Calculations on Ba3Zr4O11 (space group Cmmm, no. 65) with HSE yield a calculated least direct gap of 4.78 eV.
Calculations on CaCr2Se4 (space group P2/m, no. 10) with HSE yield a calculated least direct gap of 1.67 eV.
With HSE, we obtain for CsAgS (space group Cmcm) a calculated least direct gap of 3.27 eV.
Calculations on LaBiTa2O8 (space group P1) with HSE yield a calculated least direct gap of 4.73 eV.